First-principles data

At the r2SCAN+rVV10 level, SiTeS in P21/c (at 300 K) shows a phonon frequency below which 50% of the heat is carried for a grain size of 100 nm of 36 cm⁻¹ and a phonon frequency below which 90% of the heat is carried for a grain size of 100 nm of 352 cm⁻¹.

At the r2SCAN level, CaSn2O5 in Cmcm (at 300 K) shows a phonon frequency below which 50% of the heat is carried for a grain size of 100 nm of 98 cm⁻¹ and a phonon frequency below which 90% of the heat is carried for a grain size of 100 nm of 370 cm⁻¹.

At the r2SCAN level, zincospiroffite (Zn₂Te₃O₈) (absolute temperature 300 K) shows a phonon frequency below which 50% of the heat is carried for a grain size of 100 nm of 47 cm⁻¹ and a phonon frequency below which 90% of the heat is carried for a grain size of 100 nm of 276 cm⁻¹.

According to r2SCAN, Ca2GaGeN in P21/m (at 300 K) has a phonon frequency below which 50% of the heat is carried for a grain size of 100 nm of 66 cm⁻¹ and a phonon frequency below which 90% of the heat is carried for a grain size of 100 nm of 158 cm⁻¹.

At the r2SCAN+rVV10 level, La₃AgSnSe₇ in #173 (absolute temperature 600 K) shows a phonon frequency below which 50% of the heat is carried for a grain size of 100 nm of 33 cm⁻¹ and a phonon frequency below which 90% of the heat is carried for a grain size of 100 nm of 86 cm⁻¹.

At the r2SCAN level, Y₃NS₃ in #62 (absolute temperature 300 K) shows a phonon frequency below which 50% of the heat is carried for a grain size of 100 nm of 75 cm⁻¹ and a phonon frequency below which 90% of the heat is carried for a grain size of 100 nm of 218 cm⁻¹.

At the r2SCAN level, Ba₃Cr₂S₆ in #167 (absolute temperature 300 K) shows a phonon frequency below which 50% of the heat is carried for a grain size of 100 nm of 58 cm⁻¹ and a phonon frequency below which 90% of the heat is carried for a grain size of 100 nm of 206 cm⁻¹.

At the r2SCAN level, Ag₂MnCr₂S₆ in #12 (absolute temperature 300 K) shows a phonon frequency below which 50% of the heat is carried for a grain size of 100 nm of 108 cm⁻¹ and a phonon frequency below which 90% of the heat is carried for a grain size of 100 nm of 197 cm⁻¹.

According to r2SCAN, Ba₅Y₈Zn₄O₂₁ in #87 (absolute temperature 600 K) has a phonon frequency below which 50% of the heat is carried for a grain size of 100 nm of 56 cm⁻¹ and a phonon frequency below which 90% of the heat is carried for a grain size of 100 nm of 253 cm⁻¹.

At the r2SCAN level, Zr₃O₃N₂ in #8 (absolute temperature 300 K) shows a phonon frequency below which 50% of the heat is carried for a grain size of 100 nm of 96 cm⁻¹ and a phonon frequency below which 90% of the heat is carried for a grain size of 100 nm of 255 cm⁻¹.

At the r2SCAN+U level, Fe2O2(TeO3) in P21/c (at 300 K) shows a phonon frequency below which 50% of the heat is carried for a grain size of 100 nm of 61 cm⁻¹ and a phonon frequency below which 90% of the heat is carried for a grain size of 100 nm of 231 cm⁻¹.

According to r2SCAN, SrAuScS₃ in #11 (absolute temperature 300 K) has a phonon frequency below which 50% of the heat is carried for a grain size of 100 nm of 64 cm⁻¹ and a phonon frequency below which 90% of the heat is carried for a grain size of 100 nm of 197 cm⁻¹.

According to r2SCAN, BaSc2F8 in C2/m (at 300 K) has a phonon frequency below which 50% of the heat is carried for a grain size of 100 nm of 88 cm⁻¹ and a phonon frequency below which 90% of the heat is carried for a grain size of 100 nm of 286 cm⁻¹.

At the r2SCAN level, SrCuF₄ in #140 (absolute temperature 300 K) shows a phonon frequency below which 50% of the heat is carried for a grain size of 100 nm of 65 cm⁻¹ and a phonon frequency below which 90% of the heat is carried for a grain size of 100 nm of 180 cm⁻¹.

According to r2SCAN, Li₂AlO(BO₃) in #14 (absolute temperature 300 K) has a phonon frequency below which 50% of the heat is carried for a grain size of 100 nm of 89 cm⁻¹ and a phonon frequency below which 90% of the heat is carried for a grain size of 100 nm of 226 cm⁻¹.

At the r2SCAN level, half-Heusler TiIrAs in F-43m (at 300 K) shows a phonon frequency below which 50% of the heat is carried for a grain size of 100 nm of 93 cm⁻¹ and a phonon frequency below which 90% of the heat is carried for a grain size of 100 nm of 161 cm⁻¹.

According to r2SCAN, Sc4N2Se3 in C2/m (at 300 K) has a phonon frequency below which 50% of the heat is carried for a grain size of 100 nm of 109 cm⁻¹ and a phonon frequency below which 90% of the heat is carried for a grain size of 100 nm of 274 cm⁻¹.

At the r2SCAN level, ZrPtGe in F-43m (at 300 K) shows a phonon frequency below which 50% of the heat is carried for a grain size of 100 nm of 82 cm⁻¹ and a phonon frequency below which 90% of the heat is carried for a grain size of 100 nm of 162 cm⁻¹.

At the r2SCAN+U level, NiCoMnF6 in P42nm (at 300 K) shows a phonon frequency below which 50% of the heat is carried for a grain size of 100 nm of 91 cm⁻¹ and a phonon frequency below which 90% of the heat is carried for a grain size of 100 nm of 214 cm⁻¹.

At the r2SCAN level, Ag₂AlBSe₄ in #82 (absolute temperature 300 K) shows a phonon frequency below which 50% of the heat is carried for a grain size of 100 nm of 40 cm⁻¹ and a phonon frequency below which 90% of the heat is carried for a grain size of 100 nm of 160 cm⁻¹.

According to r2SCAN, BaGeIrO₆ in #149 (absolute temperature 600 K) has a phonon frequency below which 50% of the heat is carried for a grain size of 100 nm of 64 cm⁻¹ and a phonon frequency below which 90% of the heat is carried for a grain size of 100 nm of 245 cm⁻¹.

At the r2SCAN level, SrS₂ in #140 (absolute temperature 600 K) shows a phonon frequency below which 50% of the heat is carried for a grain size of 100 nm of 81 cm⁻¹ and a phonon frequency below which 90% of the heat is carried for a grain size of 100 nm of 151 cm⁻¹.

According to r2SCAN+rVV10, Y₆PdBr₁₀ in #2 (absolute temperature 600 K) has a phonon frequency below which 50% of the heat is carried for a grain size of 100 nm of 24 cm⁻¹ and a phonon frequency below which 90% of the heat is carried for a grain size of 100 nm of 117 cm⁻¹.